First-principles data

We ran DFT-r2SCAN on orthorhombic In2 S1 Te2 in Imm2 and found that its ΔH_f is -0.52 eV atom⁻¹.